r2SCAN run on Ca5Pt4 in C2/m, +0.75% biaxial strain in the (001) plane finished: lattice parameter a = 10.68 angstrom, unit-cell parameter b = 4.349 angstrom, c = 10.14 angstrom, density ρ = 7.493 g cm⁻³, average distance from each atom to its closest neighbor = 2.831 angstrom, d_min(Ca–first shell) = 2.844 angstrom
r²SCAN+rVV10 run on Sr3InO in C2/c finished: R at λ = 450 nm = 38 %, R at λ = 550 nm = 42 %, R at λ = 633 nm = 46 %, R at λ = 650 nm = 46 %
PBEsol run on La3Ru2Ge3 in C2/m finished: V/N = 22.5 Å^3/atom
HSE06 with spin–orbit coupling run on Ag2SSnTe3Zn in Cm, valence-band holes finished: thermoelectric power at 300 K and a carrier density of 1e+18 cm⁻³ = 384 μV K⁻¹, thermoelectric power at 300 K and a carrier density of 1e+19 cm⁻³ = 216 μV K⁻¹, thermoelectric power at 300 K and a carrier density of 1e+20 cm⁻³ = 110 μV K⁻¹, thermoelectric power at 300 K and a carrier density of 1e+21 cm⁻³ = 50 μV K⁻¹
HSE06 run on BeSb2Sn(001) in I-42d, terminated by a half-occupied layer of Sb over BeSn, from the bulk band edges finished: surface ionization energy = 4.91 eV
r2SCAN run on GaGeLaZn2 in Imm2 finished: ρλ along the worst axis = 48.1 ×10⁻¹⁶ Ω m²
SCAN run on Mg2HgZnTe4 in P3m1 finished: V/N = 32.4 Å^3/atom
r²SCAN+rVV10 run on C8H6F3N5O2 in P-1 finished: enthalpy of formation = -0.43 eV per atom
r²SCAN with spin–orbit coupling run on K5AuP2 in P63/mmc, electrons (remark: The undoped crystal's own electrons and holes change the coefficient by 10 μV/K or more up to 10¹⁸ per cm³ at 900 K, and the second set's often at heavier doping and lower temperature too. Those values hang on the gap, and on giving electrons and holes the same relaxation time. r2SCAN usually makes a gap too narrow. HSE06 gives these bands a gap of 1.23 eV) finished: thermoelectric power at 900 K and a carrier density of 1e+18 cm⁻³ = -450 μV K⁻¹, thermoelectric power at 900 K and a carrier density of 1e+19 cm⁻³ = -317 μV K⁻¹, thermoelectric power at 900 K and a carrier density of 1e+20 cm⁻³ = -148 μV K⁻¹
r²SCAN+rVV10 with HSE06 band edges run on CdPSe3 on WTeSe (remark: this method failed a lab check: barrier for holes) finished: valence-band edge of WTeSe above that of CdPSe3 = 0.842 eV
r2SCAN run on Ag7AlAu3 in P3m1 finished: ε_1 at 633 nm = -17, absorptive part ε_2 of the complex permittivity for 633 nm light = 7.1
r2SCAN run on olivine-type LiO4ScSi finished: energy above hull (E_hull) = 0.0 meV atom⁻¹, E_coh = 6.32 eV per atom, density ρ = 3.20 g cm⁻³
r²SCAN+rVV10 run on SbSe3Sn2Y6 in C2/m finished: color coordinate L* = 67, a* value = 0.00, CIE b* = 1, chroma in the CIE L*a*b* colour space = 1
r²SCAN+rVV10 run on SrIn2S4 in Cccm, at 300 K finished: lattice thermal conductivity κ_L = 2.7 W/m-K, isotopically pure lattice thermal conductivity = 2.8 W/m-K, lattice contribution to the thermal conductivity with 100 nm grains = 1.8 W/m-K, lattice component of thermal diffusivity = 1.8 mm²/s, ρc_v = 1.49 MJ/(m³ K), heat-capacity-weighted anharmonic phonon linewidth as a percentage of frequency = 2.4
r²SCAN+rVV10 run on Ca2InGaSe5 in Cmc21 finished: density of states effective mass for electrons = 0.50 mₑ, N_c at 300 K = 9e+18 cm^-3, energy separation to the next conduction band = 0.29 eV, hole effective mass = 1.3 mₑ, hole DOS effective mass = 2.4 mₑ, effective valence band density of states (300 K) = 9.5e+19 cm^-3
r2SCAN run on Hf2NiPd3Al2 in P3m1 finished: ε″ (interband, 0.5 eV) = 34, ε″ (interband, 0.75 eV) = 27, ε″ (interband, 1 eV) = 26, ε″ (interband, 1.25 eV) = 17, ε″ (interband, 1.5 eV) = 13, ε″ (interband, 2 eV) = 8.6
r2SCAN run on CdGa12K4P4Sb6 in I-43m finished: G = 34 GPa, modulus of elasticity = 84 GPa
GW (G0W0@r²SCAN) run on Sr6ZrO8 in Fm-3m finished: calculated energy gap = 5.94 eV
MACE-MPA-0 (machine-learned potential) run on CoNiZn2 in I4/mmm finished: maximum phonon frequency at Γ (simulation cell) = 246.6 cm⁻¹
r²SCAN+U run on Ag2F8Fe in P-3m1 finished: maximum integrated spin magnetization within an atomic sphere = 3.57 μB
r²SCAN+rVV10 run on I4/mmm In(110) on Pmmn RuB2(001), fit 2 finished: work of separation (WoS) = 2.55 J m⁻², shortest film–substrate distance = 2.38 angstrom, junction contact potential = 0.520 eV
r2SCAN run on GeLaNiSi in Cmcm (remark: metallic, and in good metals electrons carry most of the heat) finished: ratio of bulk to shear moduli (K/G) = 1.65, longitudinal acoustic velocity = 5.39 km s⁻¹, speed of sound (transverse waves) = 3.12 km s⁻¹, mean sound velocity v_m = 3.47 km s⁻¹, Debye temperature = 390 K, minimum lattice thermal conductivity = 0.92 W/m-K
HSE06 run on Ba8N8Ru3 in C2/m finished: calculated energy gap = 0.00 eV
r2SCAN run on Sb3SiTi5 in P63/mcm finished: C11 = 232 GPa, C12 = 85.8 GPa, C13 = 63.1 GPa, C33 = 240 GPa, C44 = 77.0 GPa